Simulation summary

Task: estimate the CCSD(T) embedded in RPA+ result for Fe$_{\mathrm{i}}$ diffusion in HZO (ordered ferroelectric, neutral charge state, unpaired electrons: 2) (remark: The program warned of embedding_open_shell_cut; this method missed its lab check).
Answer: migration barrier along [1 0 0] 1.69 eV

Q: What does RPA+ on r²SCAN's orbitals give for In$_{\mathrm{i}}$ diffusion in alumina (corundum, 3+ charge state) (remark: this method missed its lab check)?
A: The migration energy for three-dimensional diffusion is 3.49 eV.

Q: What does CCSD(T) embedded in RPA+ give for Na migration by the interstitial mechanism in SnO (tetragonal, charge +1) (remark: this method missed its lab check)?
A: The activation energy for migration in the (0 0 1) plane is 0.54 eV.

Q: What does r2SCAN give for B migration by the interstitial mechanism in ZnTe (zinc-blende, charge +1) (remark: this method missed its lab check)?
A: The migration energy for three-dimensional diffusion is 0.68 eV.